Calculated properties

Formula & Space group & Functional & Magnetic moment [μB/atom] \\
\hline
GaCr$_{4}$B$_{4}$ & Immm & DFT-r2SCAN & 0.00 \\
Ti$_{7}$MnCaSr$_{7}$O$_{24}$ & R3m & r2SCAN+U & 0.00 \\